wurtzite cadmium(II) telluride in P6_3mc, no. 186
functional: PET-MAD-S 1.6+D3(BJ) (machine-learned potential)
unit cell volume (4 atoms): 138.2 Å³

α-sodium manganese(III) oxide in C2/m, no. 12
functional: PET-OMat-S (machine-learned potential)
remark: not the ground state
unit cell volume: 90.70 Å³
number of formula units Z: 2

Nb5AlSb2 in I4/mcm
functional: DFT (r2SCAN)
unit cell volume (32 atoms): 588.2 Å³

Ti3Mn in Pm-3n, no. 223
functional: DFT (r2SCAN)
unit cell volume (8 atoms): 131.0 Å³

Y8CoAu2 in C2/m, no. 12
functional: DFT (r2SCAN)
unit cell volume (22 atoms): 580.9 Å³
volume per atom: 26.40 Å³

Y3Tl3ZrTe8 in R-3m, no. 166
functional: PET-OMAD-S (machine-learned potential)
unit cell volume (hexagonal axes): 1525 Å³
number of formula units Z: 3

Zr2PdBi3 in P-4m2, no. 115
functional: PET-OMat-S (machine-learned potential)
unit cell volume: 147.3 Å³
number of atoms in the cell: 6

Y2Pd5Au in I4/mmm, no. 139
functional: DFT (r2SCAN)
unit cell volume (16 atoms): 279.0 Å³
volume per atom: 17.44 Å³

lanthanum sulfobromide (LaSBr) in P4/nmm, no. 129
functional: DFT (PBEsol)
unit cell volume (Z = 2): 149.7 Å³

thorium disilicide (ThSi2) in I4_1/amd, no. 141
functional: DFT (PBEsol)
unit cell volume (12 atoms): 239.8 Å³
volume per atom: 19.98 Å³

TaWN2 in Pmm2, no. 25
functional: PET-OMat-S (machine-learned potential)
unit cell volume (4 atoms): 42.73 Å³

Al2B3P5 in Cm, no. 8
functional: DFT (PBEsol)
unit cell volume: 295.0 Å³
number of atoms in the cell: 20

VNb2CN2 in P-3m1, no. 164
functional: MACE-MPA-0 (machine-learned potential)
unit cell volume: 61.92 Å³
number of formula units Z: 1

MgPtIn in F-43m, no. 216
functional: HISS
unit cell volume: 252.6 Å³
number of formula units Z: 4

beryllium dihydride (BeH2) in Cmce, no. 64
functional: DFT (r2SCAN)
unit cell volume (Z = 8): 234.0 Å³
volume per atom: 9.750 Å³

ZnBe2S3 in Fdd2, no. 43
functional: r²SCAN+rVV10
unit cell volume: 1524 Å³
number of formula units Z: 16